First-principles data

## CaLa3 in Pm-3m, (110) surface
PBE results
work function Φ: 3.0 eV

## vacancy-ordered double perovskite Cl<sub>6</sub>Cs<sub>2</sub>Ti
r2SCAN+U+rVV10 results
ρ: 3.34 g cm⁻³
formation energy with respect to competing phases: -75 meV/atom
observed: density 3.28 g/cm³ (298 K)